First-principles data

Formula, Symmetry, Method, Remark, Result
I4/mmm WSi2(001) on Fm-3m SrO(100), -, r2SCAN+rVV10 with HSE06 band edges, this method failed a lab check: a barrier's change between two metals on one substrate, electron barrier 1.68 eV; hole barrier 3.10 eV
Nb3Cr3C2N4, P3m1, DFT (PBEsol), -, density of states within about 0.4 eV of the Fermi level 0.590 states/eV per atom; spin polarisation near the Fermi level 27.66 %; largest spin moment on one atom 2.293 μB